With DFT (r2SCAN), we obtain for ScZrCo2 (Fm-3m) an electrons per atom (filled shells, Sc 3d) of 1.9, a band centre from the Fermi level (filled shells, Sc 3d) of -1.98 eV, an electrons per atom (filled shells, Zr 4d) of 3.2, a band centre from the Fermi level (filled shells, Zr 4d) of -2.23 eV, an electrons per atom (filled shells, Co 3d) of 7.8 and a band centre from the Fermi level (filled shells, Co 3d) of -2.05 eV.
Calculations on Bi2TlK3Se6 (C2/m, #12) with r2SCAN+rVV10 yield an electrons per atom (filled shells, K 3p) of 6.0, a band centre from the valence band top (filled shells, K 3p) of -13.31 eV, an electrons per atom (filled shells, Tl 6s) of 1.2, a band centre from the valence band top (filled shells, Tl 6s) of -5.64 eV, an electrons per atom (filled shells, Tl 6p) of 1.5 and an electrons per atom (filled shells, Bi 6s) of 2.0.
With r2SCAN+U, we obtain for Sn3Fe5Ca3O16 (Pm, #6) an electrons per atom (filled shells, Fe 3d) of 5.7, a band centre from the Fermi level (filled shells, Fe 3d) of -6.81 eV, an electrons per atom (filled shells, Sn 5s) of 0.6, a band centre from the Fermi level (filled shells, Sn 5s) of -8.43 eV, an electrons per atom (filled shells, Sn 5p) of 0.9 and a band centre from the Fermi level (filled shells, Sn 5p) of -5.93 eV.
Calculations on BeNiLa2I (P-6m2, #187) with r2SCAN+rVV10 yield an electrons per atom (filled shells, La 5d) of 2.2, a band centre from the Fermi level (filled shells, La 5d) of -2.09 eV, an electrons per atom (filled shells, La 4f) of 0.2, a band centre from the Fermi level (filled shells, La 4f) of -1.62 eV, an electrons per atom (filled shells, Ni 3d) of 8.8 and a band centre from the Fermi level (filled shells, Ni 3d) of -2.04 eV.